DFT results

Q: What does r²SCAN+rVV10 give for tetragonal manganese dioxide (110)/tetragonal InGaSb2 (100) [zincblende (110)]?
A: The work of separation per unit area is 1.54 J/m^2, the shortest distance across the interface is 1.88 Å and the interface dipole Δ is 2.22 eV.

Task: estimate the HSE06 result for the silver indium tin sulfide AgInSnS4 [P4122].
Answer: theoretical smallest direct band-gap energy Eg,dir 1.85 eV and theoretical energy gap including spin-orbit interaction 1.69 eV